Calculated properties

MgZr6Sb2 (P-62m) / DFT (r2SCAN) / Drude plasma energy ħΩ_p 2.51 eV / Fermi velocity vF (rms) 2.96 ×10⁵ m/s / resistivity–mean free path product (ρλ) 23.8 ×10⁻¹⁶ Ω m² / lowest plasma frequency ωp 1.88 eV / ωp,max 3.44 eV / electrical resistivity times electron mean free path (ρ·λ) for transport along the best axis 13.1 ×10⁻¹⁶ Ω m²